triclinic cesium molybdenum oxide (Cs<sub>2</sub>Mo<sub>4</sub>O<sub>13</sub>) in P-1, fluorine substitutional on oxygen | the study of a defect in HSE06 (with r2SCAN+rVV10's lattice and size correction) | HSE06 defect acceptor level above the VBM: 4.24 eV | HSE06-calculated depth ΔE of the deepest defect level from the closer of E<sub>c</sub> and E<sub>v</sub>: 1.75 eV | HSE06 donor transition level of the dopant below the conduction-band minimum: 1.75 eV
Bi3Te2S in P-3m1, Bi vacancy | a hydrogen-like model (on r2SCAN+rVV10's band mass) (remark: a hydrogen-like estimate) | HSE06 defect acceptor level above the VBM: 0.00 eV | HSE06-calculated depth ΔE of the deepest defect level from the closer of E<sub>c</sub> and E<sub>v</sub>: 0.01 eV
monoclinic ScSbS<sub>3</sub> in P2<sub>1</sub>/m, sulfur self-interstitial | the study of a defect in HSE06 (with r2SCAN+rVV10's lattice and size correction) | HSE06 defect acceptor level above the VBM: 0.82 eV | HSE06-calculated depth ΔE of the deepest defect level from the closer of E<sub>c</sub> and E<sub>v</sub>: 0.47 eV